DFT results

Calculations on thallium barium selenide (Tl<sub>4</sub>Ba<sub>3</sub>Se<sub>5</sub>) [R-3m, no. 166] with r²SCAN+rVV10 yield a unit cell volume (hexagonal axes) of 1255 Å³, a number of formula units Z of 3 and a volume per atom of 34.86 Å³. Calculations on TiMoCu [P4/nmm] with DFT-r2SCAN yield a unit cell volume of 86.87 Å³ and a number of atoms in the cell of 6. With DFT-r2SCAN, we obtain for hafnium nitride (Hf<sub>26</sub>N<sub>35</sub>) [C2/m, no. 12] a unit cell volume (122 atoms) of 1616 Å³. Calculations on rubidium osmium sulfide (Rb<sub>3</sub>OsS<sub>4</sub>) [I4/mmm, no. 139] with DFT-r2SCAN yield a unit cell volume (16 atoms) of 476.2 Å³ and a volume per atom of 29.76 Å³. With DFT (LDA), we obtain for Na<sub>2</sub>Ca<sub>2</sub>AsP [P-4m2, no. 115] a unit cell volume of 152.4 Å³ and a number of formula units Z of 1. Calculations on Pb3CdSe4 [Pm-3m] with vdW-DF3-opt2 yield a unit cell volume of 222.1 Å³ and a number of formula units Z of 1. Calculations on intermetallic V<sub>5</sub>W<sub>2</sub> [R-3m, no. 166] with DFT-r2SCAN yield a unit cell volume (hexagonal axes) of 293.5 Å³ and a number of atoms in the cell of 21. Calculations on c-Na<sub>3</sub>PSe<sub>4</sub> with DFT-PBEsol yield a unit cell volume (Z = 2) of 379.0 Å³. Calculations on intermetallic MgPd<sub>4</sub>Zn<sub>2</sub>Ga [Amm2, no. 38] with DFT-r2SCAN yield a unit cell volume (48 atoms) of 693.6 Å³ and a volume per atom of 14.45 Å³. With DFT (LDA), we obtain for intermetallic Cu<sub>3</sub>Li [Pm-3m, no. 221] a unit cell volume (Z = 1) of 43.00 Å³ and a volume per atom of 10.75 Å³. With SevenNet-0 (machine-learned potential), we obtain for Sc3NbN4 [Cmmm] a unit cell volume (16 atoms) of 178.7 Å³. Calculations on AgScSiSe<sub>4</sub> [I-4, no. 82] with DFT-r2SCAN yield a unit cell volume of 366.0 Å³, a number of atoms in the cell of 14 and a volume per atom of 26.15 Å³. Calculations on FeAlGe [P4/nmm] with DFT-PBEsol yield a unit cell volume of 83.80 Å³, a number of atoms in the cell of 6 and a volume per atom of 13.97 Å³. Calculations on intermetallic Nb<sub>3</sub>CoBi [P2<sub>1</sub>/m, no. 11] with DFT-r2SCAN yield a unit cell volume of 185.9 Å³, a number of formula units Z of 2 and a volume per atom of 18.59 Å³. Calculations on Mo2Rh3Co3 [Amm2] with DFT-PBEsol yield a unit cell volume (16 atoms) of 201.3 Å³. Calculations on tantalum rhodium boride (Ta<sub>7</sub>Rh<sub>6</sub>B<sub>8</sub>) [P6/m, no. 175] with DFT-r2SCAN yield a unit cell volume of 245.7 Å³, a number of atoms in the cell of 21 and a volume per atom of 11.70 Å³. With r²SCAN+rVV10, we obtain for In<sub>2</sub>TeS [R3m, no. 160] a unit cell volume (hexagonal axes) of 1519 Å³ and a number of formula units Z of 12. With DFT-r2SCAN, we obtain for scandium zirconium fluoride (ScZrF<sub>7</sub>) [Amm2, no. 38] a unit cell volume (18 atoms) of 281.7 Å³. Calculations on aluminum bromide (AlBr<sub>3</sub>) [P2<sub>1</sub>/c, no. 14] with r²SCAN+D4 yield a unit cell volume (Z = 4) of 531.2 Å³ and a volume per atom of 33.20 Å³. With OFR2, we obtain for FeB-type ZrGe a unit cell volume of 148.0 Å³ and a number of formula units Z of 4. With DFT-r2SCAN, we obtain for TmTc₂ [P6₃/mmc] a unit cell volume (Z = 4) of 214.1 Å³ and a volume per atom of 17.84 Å³. Calculations on SrGa2SnO6 [R-3] with DFT-r2SCAN yield a unit cell volume (hexagonal axes) of 417.6 Å³, a number of atoms in the cell of 30 and a volume per atom of 13.92 Å³. Calculations on intermetallic Fe<sub>5</sub>Pt<sub>4</sub>Mn [P4/mmm, no. 123] with DFT-HSE06 yield a unit cell volume (Z = 1) of 142.6 Å³ and a volume per atom of 14.26 Å³. Calculations on RbMoO<sub>3</sub>Cl [P2<sub>1</sub>/m, no. 11] with MACE-MPA-0 (machine-learned potential) yield a unit cell volume of 289.7 Å³, a number of atoms in the cell of 12 and a volume per atom of 24.14 Å³. With r²SCAN+rVV10, we obtain for RbLa3Te4 [P63/mmc] a unit cell volume (16 atoms) of 590.4 Å³ and a volume per atom of 36.90 Å³. With DFT-PBEsol, we obtain for intermetallic TiCr<sub>2</sub> [Fd-3m, no. 227] a unit cell volume of 310.8 Å³ and a number of formula units Z of 8. Calculations on cesium zinc palladium fluoride (Cs<sub>2</sub>ZnPdF<sub>6</sub>) [Fm-3m, no. 225] with r²SCAN+rVV10 yield a unit cell volume of 624.0 Å³ and a number of formula units Z of 4. With DFT-r2SCAN, we obtain for TiGeO<sub>4</sub> [Cmcm, no. 63] a unit cell volume (Z = 4) of 279.4 Å³. Calculations on sodium lithium niobium oxide (Na<sub>3</sub>LiNb<sub>4</sub>O<sub>12</sub>) [R3, no. 146] with SevenNet-l3i5 (machine-learned potential) yield a unit cell volume (hexagonal axes) of 739.6 Å³, a number of formula units Z of 3 and a volume per atom of 12.33 Å³. With DFT-PBEsol, we obtain for zirconium titanium selenide (ZrTiSe<sub>4</sub>) [P-4m2, no. 115] a unit cell volume of 131.6 Å³ and a number of formula units Z of 1. Calculations on Ru2As2TeSe [P-1] with PET-OMat-S (machine-learned potential) yield a unit cell volume of 231.1 Å³ and a number of formula units Z of 2. With r²SCAN+rVV10, we obtain for PbICl [P4/nmm, no. 129] a unit cell volume (6 atoms) of 182.1 Å³ and a volume per atom of 30.35 Å³.